We ran r²SCAN on Zr3P in No. 86 and found that its formation energy per atom is -0.94 eV/atom.

When W3P in No. 223 is calculated with r2SCAN+SOC, the formation energy per atom is 0.28 eV/atom.